formula; space group; theory; result
CrVO4-type thallic phosphate; -; r²SCAN+rVV10; "maximum phonon frequency ω_max at the Gamma point (no NAC) 1097 cm-1; wavenumber of the most intense Raman band in the 120–400 cm⁻¹ region 200 cm-1; dS/dΩ of the strongest Raman line within 120–400 cm⁻¹ 497.4 10⁻⁹ per cm and steradian; total Raman efficiency S_tot in the 120–400 cm⁻¹ window without LO lines 741.0 10⁻⁹ per cm and steradian; peak area of the strongest Raman mode in the 120–400 cm⁻¹ region normalized to the area of the entire spectrum 40 %"
PbCdF6; R-3; DFT (r2SCAN); "maximum phonon frequency ω_max at the Gamma point (no NAC) 541 cm-1; strongest Raman mode frequency 541 cm-1; Raman scattering efficiency of the strongest peak above 50 cm⁻¹ 360.5 10⁻⁹ per cm and steradian; total Raman scattering efficiency above 50 cm⁻¹ (excluding LO modes) 480.1 10⁻⁹ per cm and steradian; area fraction of the most intense Raman band among all bands above 50 cm⁻¹ (excluding longitudinal modes) 75 %"
SbSnTe; No. 164; DFT (r2SCAN); maximum phonon frequency ω_max at the Gamma point (no NAC) 167 cm-1
AlFNaO₄V; No. 15; DFT (r2SCAN); "maximum phonon frequency ω_max at the Gamma point (no NAC) 946 cm-1; wavenumber of the most intense Raman band in the 700–1400 cm⁻¹ region 923 cm-1; dS/dΩ of the strongest Raman line within 700–1400 cm⁻¹ 209.7 10⁻⁹ per cm and steradian; total Raman efficiency S_tot in the 700–1400 cm⁻¹ window without LO lines 254.4 10⁻⁹ per cm and steradian; peak area of the strongest Raman mode in the 700–1400 cm⁻¹ region normalized to the area of the entire spectrum 44 %"